Simulation summary

Compound; Space group; measured; Theory; Result
Ni5(TeO3)4Br2; C2/c; -; r2SCAN+U+rVV10 shifted to the HSE06 gap; "RI (long-wavelength limit) 2.08; electronic contribution to the dielectric constant 4.31; refractive index at 589 nm 2.14; long-wavelength refractive-index anisotropy 0.094; 589 nm birefringence 0.109; Abbe value 22"
Cs2AgYBr6; Fm-3m; -; r2SCAN+rVV10 shifted to the HSE06 gap; "RI (long-wavelength limit) 1.83; electronic contribution to the dielectric constant 3.36; refractive index at 589 nm 1.87; Abbe value 30; energy at which direct absorption first reaches 1 per micrometre 5.08 eV; calculated offset of the absorption onset above the band gap 0.41 eV"
Cs3Ca2InCl9; P-3m1; -; r2SCAN+rVV10 shifted to the HSE06 gap; "RI (long-wavelength limit) 1.77; electronic contribution to the dielectric constant 3.12; refractive index at 589 nm 1.77; long-wavelength refractive-index anisotropy 0.040; 589 nm birefringence 0.023; energy at which direct absorption first reaches 1 per micrometre 1.21 eV"
C6H5N3O3; P21/c; -; r2SCAN+rVV10 shifted to the HSE06 gap; "RI (long-wavelength limit) 1.74; electronic contribution to the dielectric constant 3.01; refractive index at 589 nm 1.78; long-wavelength refractive-index anisotropy 0.425; 589 nm birefringence 0.462; Abbe value 25"
Na2HgF4; I4_1/amd; -; r2SCAN shifted to the HSE06 gap; "RI (long-wavelength limit) 1.54; electronic contribution to the dielectric constant 2.36; refractive index at 589 nm 1.55; long-wavelength refractive-index anisotropy 0.041; 589 nm birefringence 0.046; Abbe value 43"
C5H5ON3; P-1; -; r2SCAN+rVV10 shifted to the HSE06 gap; "RI (long-wavelength limit) 1.76; electronic contribution to the dielectric constant 3.11; refractive index at 589 nm 1.81; long-wavelength refractive-index anisotropy 0.444; 589 nm birefringence 0.487; Abbe value 25"
CsKBe2Cl6; C2/c; -; r2SCAN+rVV10 shifted to the HSE06 gap; "RI (long-wavelength limit) 1.55; electronic contribution to the dielectric constant 2.41; refractive index at 589 nm 1.57; long-wavelength refractive-index anisotropy 0.052; 589 nm birefringence 0.055; Abbe value 54"
Na6WN4; P6_3mc; -; r2SCAN shifted to the HSE06 gap; "RI (long-wavelength limit) 2.04; electronic contribution to the dielectric constant 4.16; refractive index at 589 nm 2.13; long-wavelength refractive-index anisotropy 0.034; 589 nm birefringence 0.046; energy at which direct absorption first reaches 1 per micrometre 3.01 eV"
W3Te2Se4; P-6m2; -; r2SCAN shifted to the HSE06 gap + SOC; "RI (long-wavelength limit) 3.58; electronic contribution to the dielectric constant 12.8; refractive index at 589 nm 4.16; long-wavelength refractive-index anisotropy 0.774; 589 nm birefringence 1.110; energy at which direct absorption first reaches 1 per micrometre 1.38 eV"
spinel ZnSc2O4; -; -; r2SCAN shifted to the HSE06 gap; "RI (long-wavelength limit) 1.95; electronic contribution to the dielectric constant 3.82; refractive index at 589 nm 1.99; Abbe value 38; energy at which direct absorption first reaches 1 per micrometre 4.91 eV; calculated offset of the absorption onset above the band gap 0.02 eV"
MgSO4 (magnesium sulfate); F-43m; MgSO4 (phase not stated): refractive index = 1.56 (293 K); r2SCAN shifted to the HSE06 gap; "RI (long-wavelength limit) 1.37; electronic contribution to the dielectric constant 1.86; refractive index at 589 nm 1.37; Abbe value 81; energy at which direct absorption first reaches 1 per micrometre 8.67 eV; calculated offset of the absorption onset above the band gap 1.62 eV"
K2TeSe4; C2/m; -; r2SCAN+rVV10 shifted to the HSE06 gap; "RI (long-wavelength limit) 2.87; electronic contribution to the dielectric constant 8.26; refractive index at 589 nm 3.49; long-wavelength refractive-index anisotropy 0.433; 589 nm birefringence 0.725; energy at which direct absorption first reaches 1 per micrometre 1.65 eV"
As2Se3 (arsenic selenide); C2/m; "As2Se3 (amorphous): refractive index = 2.81 (at 1560 nm, glass fibre); As2Se3 (phase not stated): electronic permittivity = 10.5 (along a, 300 K)"; r2SCAN+rVV10 shifted to the HSE06 gap; "RI (long-wavelength limit) 4.19; electronic contribution to the dielectric constant 17.6; refractive index at 589 nm 4.95; long-wavelength refractive-index anisotropy 0.832; 589 nm birefringence 1.288; energy at which direct absorption first reaches 1 per micrometre 1.14 eV"
CuC10N2H8Cl4; P-1; -; r2SCAN+rVV10 shifted to the HSE06 gap; "RI (long-wavelength limit) 1.77; electronic contribution to the dielectric constant 3.13; refractive index at 589 nm 1.80; long-wavelength refractive-index anisotropy 0.303; 589 nm birefringence 0.323; Abbe value 30"
Tl2CuAsO4; P21/c; -; r2SCAN shifted to the HSE06 gap; "RI (long-wavelength limit) 2.17; electronic contribution to the dielectric constant 4.71; refractive index at 589 nm 2.29; long-wavelength refractive-index anisotropy 0.031; 589 nm birefringence 0.068; energy at which direct absorption first reaches 1 per micrometre 2.63 eV"
Li3CoH6; C2/m; -; r2SCAN shifted to the HSE06 gap; "RI (long-wavelength limit) 1.93; electronic contribution to the dielectric constant 3.73; refractive index at 589 nm 1.97; long-wavelength refractive-index anisotropy 0.026; 589 nm birefringence 0.030; Abbe value 31"
C18H22N4O4; P-1; -; r2SCAN+rVV10 shifted to the HSE06 gap; "RI (long-wavelength limit) 1.73; electronic contribution to the dielectric constant 3.01; refractive index at 589 nm 1.78; long-wavelength refractive-index anisotropy 0.410; 589 nm birefringence 0.484; Abbe value 18"
Li2BaSbH; Cmcm; -; r2SCAN shifted to the HSE06 gap; "RI (long-wavelength limit) 2.75; electronic contribution to the dielectric constant 7.57; refractive index at 589 nm 3.30; long-wavelength refractive-index anisotropy 0.114; 589 nm birefringence 0.500; energy at which direct absorption first reaches 1 per micrometre 1.68 eV"
KBaHgBi; F-43m; -; r2SCAN shifted to the HSE06 gap + SOC; "RI (long-wavelength limit) 4.57; electronic contribution to the dielectric constant 20.9; refractive index at 589 nm 2.33; energy at which direct absorption first reaches 1 per micrometre 0.71 eV; calculated offset of the absorption onset above the band gap 0.00 eV; energy at which direct absorption first reaches 10 per micrometre 0.89 eV"
CaGaSb; Pnma; -; r2SCAN+rVV10 shifted to the HSE06 gap; "RI (long-wavelength limit) 4.07; electronic contribution to the dielectric constant 16.5; refractive index at 589 nm 4.71; long-wavelength refractive-index anisotropy 0.432; 589 nm birefringence 0.951; energy at which direct absorption first reaches 1 per micrometre 0.82 eV"
marcasite-type ruthenium diantimonide; -; -; r2SCAN shifted to the HSE06 gap; "RI (long-wavelength limit) 4.40; electronic contribution to the dielectric constant 19.4; refractive index at 589 nm 4.92; long-wavelength refractive-index anisotropy 0.773; 589 nm birefringence 0.731; energy at which direct absorption first reaches 1 per micrometre 1.07 eV"
Cs2OsO2F4; I4/mmm; -; r2SCAN shifted to the HSE06 gap; "RI (long-wavelength limit) 1.68; electronic contribution to the dielectric constant 2.81; refractive index at 589 nm 1.71; long-wavelength refractive-index anisotropy 0.367; 589 nm birefringence 0.416; Abbe value 29"
BaCu4VO(PO4)4; P42_12; -; r2SCAN+U shifted to the HSE06 gap; "RI (long-wavelength limit) 1.81; electronic contribution to the dielectric constant 3.27; refractive index at 589 nm 1.86; long-wavelength refractive-index anisotropy 0.009; 589 nm birefringence 0.005; Abbe value 18"
PrAsTe; Pnma; -; r2SCAN+rVV10 shifted to the HSE06 gap; "RI (long-wavelength limit) 4.12; electronic contribution to the dielectric constant 17.0; refractive index at 589 nm 4.19; long-wavelength refractive-index anisotropy 0.461; 589 nm birefringence 0.927; energy at which direct absorption first reaches 1 per micrometre 0.51 eV"